We ran r2SCAN on Y3Ni2Cu4 in C2/m and found that its reflectance (450 nm) is 58 %, its reflectance (550 nm) is 57 %, its reflectance (633 nm) is 58 % and its reflectance (650 nm) is 58 %.